DFT results

Al3GaN2P2 (space group Cmm2) was studied in DFT (PBEsol), where its volume of the conventional unit cell equals 238.8 Å³ and its number of formula units Z equals 2.
Within r2SCAN meta-GGA, EuPd3O4 (space group Pm-3n) is found to have a unit cell volume of 199.5 Å³ and a number of formula units Z of 2.
In₄Ni₃Cu (space group Im3̄m) was studied in DFT-LDA, where its unit-cell volume equals 235.5 Å³ and its number of atoms in the cell equals 16.
Cr2Mn (space group C2/m) was studied in DFT (PBEsol), where its unit cell volume equals 130.6 Å³, its number of formula units Z equals 4 and its volume per atom equals 10.89 Å³.